Simulation summary

K4CdBr6 in #167, mobile electrons
functional: HSE06 + SOC
Seebeck coefficient S at T = 900 K and doping concentration 1e+18 cm⁻³: -527 uV/K
Seebeck coefficient S at T = 900 K and doping concentration 1e+19 cm⁻³: -330 uV/K
Seebeck coefficient S at T = 900 K and doping concentration 1e+20 cm⁻³: -149 uV/K

Cd2ZnTe2Se in Cmc21, electrons
functional: HSE06 + SOC
Seebeck coefficient S at T = 900 K and doping concentration 1e+18 cm⁻³: -361 uV/K
Seebeck coefficient S at T = 900 K and doping concentration 1e+19 cm⁻³: -178 uV/K